Sr2Pd3 intermetallic [Immm, #71]
functional: BEEF-vdW
formation energy from the elements: -0.65 eV/atom

Ba2Ir2In3 intermetallic [C2/m, #12]
functional: r2SCAN
formation energy from the elements: -0.44 eV/atom

Sn5S2SeTe2 [C2/m, #12]
functional: LDA
remark: doubtful: it includes the strain energy of another functional's geometry
formation energy from the elements: -0.38 eV/atom

cesium potassium bromide CsK2Br3 [P-3m1, #164]
functional: rev-vdW-DF2
formation energy from the elements: -2.01 eV/atom

Cd3Hg2STe4 [Imm2, #44]
functional: PBEsol
formation energy from the elements: -0.32 eV/atom

Pb3Cu3(PO4)4 [C2/c, #15]
functional: r2SCAN+U
formation energy from the elements: -1.98 eV/atom

Li5NbO4 [Pnma]
functional: r2SCAN
formation energy from the elements: -2.14 eV/atom

TiWC [P31m]
functional: PET-OMAD-S (machine-learned potential)
formation energy from the elements: -0.54 eV/atom

Ba3Tl2O5Se [P4/mmm, #123]
functional: PBEsol
formation energy from the elements: -1.69 eV/atom

MgGeSbAsO8 [Cm, #8]
functional: vdW-DF2
formation energy from the elements: -1.65 eV/atom

IrRh3In4 intermetallic [Im-3m, #229]
functional: r2SCAN+SOC
formation energy from the elements: -0.42 eV/atom

alpha-ruthenium(III) iodide [R-3, #148]
functional: r2SCAN+rVV10
formation energy from the elements: -0.14 eV/atom
measured: RuI3 (phase not stated): formation enthalpy -65.7 kJ/mol (298 K)

C40 niobium disilicide
functional: r2SCAN+D3
formation energy from the elements: -0.59 eV/atom
measured: formation enthalpy -138 kJ/mol (298 K)

Sc4Pd5In intermetallic [P4/mmm, #123]
functional: r2SCAN
formation energy from the elements: -0.86 eV/atom

barium cadmium aluminum oxide Ba2CdAl2O6 [C2/m, #12]
functional: r2SCAN+D3(BJ)-ATM
formation energy from the elements: -2.61 eV/atom

Pb7MnZr8O24 [Pm]
functional: PBEsol
formation energy from the elements: -2.51 eV/atom